r²SCAN+rVV10 run on TlAgSn2Cl6 [P1] finished: electric field gradient V_zz at Tl = 4.76 ×10²¹ V/m², Tl quadrupolar asymmetry parameter η_Q = 0.93, electric field gradient V_zz at Ag = 6.58 ×10²¹ V/m², Ag quadrupolar asymmetry parameter η_Q = 0.16
r2SCAN run on YZn3Ga [I4mm] finished: electric field gradient V_zz at Y = 4.13 ×10²¹ V/m², Y quadrupolar asymmetry parameter η_Q = 0.00, electric field gradient V_zz at Ga = 1.95 ×10²¹ V/m², Ga quadrupolar asymmetry parameter η_Q = 0.00, unsigned quadrupole coupling constant (QCC) of Ga = 8.04 MHz, highest nuclear quadrupole resonance frequency of gallium = 4.02 MHz